DFT results

Ni2F5 (space group #12); r2SCAN+U; calculated energy gap Eg in the insulating spin channel 2.95 eV
KCdZnF6 (space group P312); r2SCAN meta-GGA; calculated energy gap Eg in the insulating spin channel 5.84 eV
KPtTeO6 (space group P312); r2SCAN meta-GGA; calculated energy gap Eg in the insulating spin channel 2.78 eV
MnYLi2Se4 (space group #10); r2SCAN meta-GGA; calculated energy gap Eg in the insulating spin channel 1.71 eV
Zn2Li4F9 (space group #165); r2SCAN meta-GGA; calculated energy gap Eg in the insulating spin channel 7.18 eV